DFT results

compound  symmetry  system  functional  result
tin monosulfide  P2<sub>1</sub>3  temperature: 300, bands: hse06, carriers: holes, doping: 19  AMSET without the carriers' screening of phonons (r²SCAN's bands fitted to HSE06's, with spin-orbit coupling)  Seebeck coefficient with 10¹⁹ holes per cm³ at 300 K by AMSET 458 μV/K
Ag<sub>3</sub>Au<sub>3</sub>Nb<sub>2</sub>Te<sub>8</sub>  R3m  temperature: 300, bands: hse06, carriers: holes, doping: 19  AMSET without the carriers' screening of phonons (r²SCAN's bands fitted to HSE06's, with spin-orbit coupling)  Seebeck coefficient with 10¹⁹ holes per cm³ at 300 K by AMSET 267 μV/K; peak power factor with holes at 300 K by AMSET 15.6 μW/(cm K²); peak power factor with holes at 300 K by AMSET along the best axis 15.7 μW/(cm K²); ratio of the best axis's peak power factor with holes at 300 K by AMSET to the worst axis's at that doping 1.0; peak figure of merit with holes at 300 K for an assumed lattice 0.37